DFT results

Ag3SH2 in #71; r²SCAN; energy of formation: 0.20 eV per atom
CsZr3CoP2S2 in #166; r²SCAN; energy of formation: -1.50 eV per atom
Ba4Mn4SbO3(PO4)(P2O7)3 in P1; r²SCAN+U; energy of formation: -2.69 eV per atom
C6H12BNO6 in #20; r²SCAN+rVV10; energy of formation: -0.75 eV per atom
BiZnAlSe4 in #126; r²SCAN+rVV10; energy of formation: -0.67 eV per atom
C7H5Br2NS in #14; r²SCAN+rVV10; energy of formation: 0.05 eV per atom
Zr4ZnC3 in P63/mmc; r²SCAN; energy of formation: -0.82 eV per atom
rock salt MgO; PET-MAD (a learned potential that was trained on r²SCAN), at its own relaxed structure and not DFT's; energy of formation: -2.98 eV per atom [experiment: formation enthalpy -601.6 kJ/mol]
FeRu3Si4 in #229; r²SCAN; energy of formation: -0.50 eV per atom
ordered Mg0.5Zn0.5Sb2 in #76; r²SCAN; energy of formation: -0.15 eV per atom
BaTe3 in #12; PBEsol; energy of formation: -0.84 eV per atom
TaFe2As3 in #187; r²SCAN+rVV10; energy of formation: -0.03 eV per atom
ZrAgAu in #187; r²SCAN; energy of formation: -0.33 eV per atom
HgSiSe in #31; SCAN+rVV10; energy of formation: 0.07 eV per atom
WNiCu2 in P4mm; r²SCAN+rVV10; energy of formation: 0.13 eV per atom
Ge2SnS2Te in #156; PET-MAD-S 1.6 (machine-learned potential); energy of formation: -0.19 eV per atom
Sr2AlAu in #38; WC; energy of formation: -0.52 eV per atom
MgHfN2 in #141; MACE-MPA-0 (machine-learned potential); energy of formation: -1.54 eV per atom
BaAg2GeTe4 in I222; r²SCAN+rVV10; energy of formation: -0.59 eV per atom
Sr3Pr2UP6 in #12; r²SCAN+rVV10; energy of formation: -1.43 eV per atom
BaNiPF in P4/nmm; LDA (remark: doubtful: it includes the strain energy of another functional's geometry); energy of formation: -2.03 eV per atom
LaSi3 in Cmcm; r²SCAN; energy of formation: -0.31 eV per atom
Gd3AlO6 in #2; r²SCAN; energy of formation: -3.48 eV per atom
Cs2RbAu3Bi2 in #166; r²SCAN+rVV10; energy of formation: -0.41 eV per atom